crystal	symmetry	functional	result
rhombohedral Ti4Ni3Ga	No. 166	DFT (r2SCAN)	mean Bader basin volume (Ti) 10.7 Å³; mean Bader basin volume (Ni) 17.3 Å³; mean Bader basin volume (Ga) 17.4 Å³
In3Ga2Sn3	Immm	DFT (r2SCAN)	mean Bader basin volume (In) 24.6 Å³; mean Bader basin volume (Ga) 20.7 Å³; mean Bader basin volume (Sn) 27.4 Å³
tetragonal CeGdAs	No. 139	DFT (r2SCAN)	mean Bader basin volume (Ce) 23.2 Å³; mean Bader basin volume (Gd) 20.4 Å³; mean Bader basin volume (As) 30.2 Å³
monoclinic Rb2U3WO12	No. 12	r2SCAN+U	mean Bader basin volume (Rb) 32.4 Å³; mean Bader basin volume (U) 15.1 Å³; mean Bader basin volume (W) 8.5 Å³; mean Bader basin volume (O) 17.1 Å³
orthorhombic Mn5FeRh6	No. 71	DFT (r2SCAN)	mean Bader basin volume (Mn) 10.4 Å³; mean Bader basin volume (Fe) 10.5 Å³; mean Bader basin volume (Rh) 17.4 Å³
hexagonal BaCdGe	No. 194	DFT (r2SCAN)	mean Bader basin volume (Ba) 29.4 Å³; mean Bader basin volume (Cd) 27.6 Å³; mean Bader basin volume (Ge) 34.8 Å³
Sr2AuTe	Cmcm	r2SCAN+rVV10	mean Bader basin volume (Sr) 21.0 Å³; mean Bader basin volume (Au) 40.2 Å³; mean Bader basin volume (Te) 51.2 Å³
Nb2IrGa	Pmmm	DFT (r2SCAN)	mean Bader basin volume (Nb) 14.1 Å³; mean Bader basin volume (Ir) 20.3 Å³; mean Bader basin volume (Ga) 15.3 Å³
orthorhombic La5In2Bi2	No. 64	r2SCAN+rVV10	mean Bader basin volume (La) 27.0 Å³; mean Bader basin volume (In) 39.7 Å³; mean Bader basin volume (Bi) 46.6 Å³
anhydrite (calcium sulfate)	-	DFT (r2SCAN)	mean Bader basin volume (Ca) 11.8 Å³; mean Bader basin volume (S) 3.3 Å³; mean Bader basin volume (O) 15.3 Å³
orthorhombic CaCoSi4O10	No. 68	r2SCAN+U	mean Bader basin volume (Ca) 12.1 Å³; mean Bader basin volume (Co) 13.7 Å³; mean Bader basin volume (Si) 2.7 Å³; mean Bader basin volume (O) 16.8 Å³
Ta2Pd	Fmmm	DFT (r2SCAN)	mean Bader basin volume (Ta) 16.2 Å³; mean Bader basin volume (Pd) 17.8 Å³
monoclinic CsAgBaBr4	No. 11	r2SCAN+rVV10	mean Bader basin volume (Cs) 39.5 Å³; mean Bader basin volume (Ag) 22.7 Å³; mean Bader basin volume (Ba) 27.8 Å³; mean Bader basin volume (Br) 39.7 Å³
orthorhombic CdZn3Se4	No. 38	r2SCAN+rVV10	mean Bader basin volume (Cd) 20.9 Å³; mean Bader basin volume (Zn) 14.9 Å³; mean Bader basin volume (Se) 31.3 Å³
rhombohedral Sr2SeS	No. 160	r2SCAN+rVV10	mean Bader basin volume (Sr) 19.7 Å³; mean Bader basin volume (Se) 40.3 Å³; mean Bader basin volume (S) 36.2 Å³
tetragonal Nb4Ru5Al	No. 123	DFT (r2SCAN)	mean Bader basin volume (Nb) 13.1 Å³; mean Bader basin volume (Ru) 19.0 Å³; mean Bader basin volume (Al) 6.0 Å³